Simulation summary

[r2SCAN meta-GGA] IrCu₆Zn₁₀ (P3̄1m), 193Ir Mössbauer resonance: Ir isomer shift relative to Ir metal = -0.73 mm/s
[rev-vdW-DF2] Al7P4Sb3 (R3m): direction-averaged hole mass m_h (harmonic mean) = 0.322 m_0
[r2SCAN+U] YCu₃Co₄O₁₂ (Im3̄): E_f = -1.33 eV atom⁻¹
[r2SCAN+U] Mn₅CrO₈ (C2/m): shear modulus = 52.8 GPa, Young's modulus E = 143 GPa, lateral contraction ratio ν = 0.35, calculated density = 4.85 g/cm3, bulk modulus = 160 GPa, universal anisotropy = 0.96
[r2SCAN+rVV10] I4/mcm Nb5Si3(110) on Pnma Co2Si(001): separation work = 4.61 J/m², shortest interatomic distance across the interface = 2.22 angstrom, ΔΦ (Nb₅Si₃ relative to Co₂Si) = -0.681 eV
[rVV10] zinc-blende beryllium telluride: elastic constant C33 = 94.8 GPa, elastic constant C44 = 48.8 GPa, elastic constant C66 = 48.8 GPa
[r2SCAN+rVV10] CaYAgTe₂Se (Cmcm): Y a-axis RMS displacement at 298 K = 0.090 angstrom, root-mean-square displacement of yttrium atoms along b at 298 K = 0.103 angstrom, rms displacement of Y along c at 298 K = 0.100 angstrom, Te a-axis RMS displacement at 298 K = 0.100 angstrom, root-mean-square displacement of tellurium atoms along b at 298 K = 0.095 angstrom, rms displacement of Te along c at 298 K = 0.108 angstrom
[r2SCAN meta-GGA] BaRhGa₂ (Cmcm): 44 component of the elastic stiffness tensor in Voigt notation = 25.8 GPa, 55 component of the elastic stiffness tensor in Voigt notation = 47.4 GPa, 66 component of the elastic stiffness tensor in Voigt notation = 16.2 GPa
[PET-MAD-S 1.6 (machine-learned potential)] KNa₄Br₅ (R3̄m): bulk modulus = 21 GPa
[r2SCAN meta-GGA] V₂Co₂Pt (P4/mbm): lightness (L*) = 83, CIELAB a* = -1, b* value = -2, chroma (C*_ab) = 2
[HSE06 hybrid DFT] hexagonal lanthana, defect pair of a Si-for-La substitution and a Sr-for-La substitution: M_tot (q = +1) = 1 μB, M_tot (q = 0) = 0 μB, M_tot (q = -2) = 0 μB
[r2SCAN+rVV10] CsTlHI₃ (Cmcm): energy above the convex hull = 80 meV per atom, energy of cohesion = 2.42 eV atom⁻¹, calculated density = 4.59 g/cm3, formation energy with SOC = -0.744 eV atom⁻¹